DFT results

ZrV₆MnFe in Cm, #8 was studied in SevenNet-l3i5 (machine-learned potential), where its volume of the unit cell equals 248.2 Å³ and its number of atoms in the cell equals 18.
Within r2SCAN+rVV10, ZrSiTe in P4/nmm is found to have a cell volume (6 atoms) of 135.8 Å³.
Pt₂Ga₂O₇ in C2/m, #12 was studied in r2SCAN, where its volume of the conventional unit cell (44 atoms) equals 519.2 Å³.
NaCa₂SbO in P4/mmm, #123 was studied in PET-OMAD-S+D3(BJ) (machine-learned potential), where its unit cell volume equals 98.54 Å³ and its number of atoms in the cell equals 5.
Within GFN1-xTB (tight binding), PbBi₆Te₁₀ in R3̄m, #166 is found to have a unit cell volume (hexagonal axes, 51 atoms) of 1551 Å³ and a volume per atom of 30.41 Å³.
Within r2SCAN, Y₂Sc₃In₄ in Pnma, #62 is found to have a unit cell volume (Z = 4) of 920.2 Å³.
Within r2SCAN+rVV10, RbOsCl6 in C2/c is found to have a unit cell volume of 823.7 Å³ and a number of formula units Z of 4.
Mg2Cd3Te5 in R-3m was studied in OFR2, where its unit cell volume (hexagonal axes) equals 797.1 Å³, its number of formula units Z equals 3 and its volume per atom equals 26.57 Å³.
Within r2SCAN+D4, Ge₂As₂Te₅ in P3̄m1, #164 is found to have a unit cell volume (Z = 1) of 248.4 Å³.
Within HSE06+D3, PbF3 in R-3 is found to have a volume of the conventional unit cell (hexagonal axes, 24 atoms) of 432.5 Å³.
Within PBEsol, MoPbO₄ in P2₁3, #198 is found to have a cell volume (Z = 4) of 392.4 Å³.
Cs₂AuTaS₄ in C2, #5 was studied in r2SCAN+rVV10, where its volume of the unit cell (16 atoms) equals 496.2 Å³ and its volume per atom equals 31.01 Å³.
Within revPBE+D3, Ce₃Pd₃Bi₄ in I4̄3d, #220 is found to have a unit cell volume of 958.0 Å³ and a number of atoms in the cell of 40.
Within r2SCAN, beta-LiAl is found to have a cell volume V of 254.9 Å³ and a number of formula units Z of 8.
Within r2SCAN, Na₂Pd₃Se₄ in Immm, #71 is found to have a volume of the conventional unit cell of 382.9 Å³, a number of atoms in the cell of 18 and a volume per atom of 21.27 Å³.
Ta₆O₁₃(TeO₃)₂ in P6₃/m, #176 was studied in r2SCAN+rVV10, where its unit cell volume (Z = 2) equals 691.2 Å³ and its volume per atom equals 12.80 Å³.